LAK gives HfZr2TiSi4 (hafnium zirconium titanium silicide) [Pmm2, No. 25] a unit-cell volume of 141.1 Å³ and a number of atoms in the cell of 8.
DFT-r2SCAN gives NbPt intermetallic [P2/m, No. 10] a cell volume of 97.14 Å³ and a number of atoms in the cell of 6.
DFT (LDA) gives SnSiO4 [F-43m] a unit cell volume of 525.9 Å³ and a number of atoms in the cell of 24.
DFT-r2SCAN predicts that La2Ti3O9 [P4/mmm] has a unit cell volume of 176.5 Å³, a number of atoms in the cell of 14 and a volume per atom of 12.61 Å³.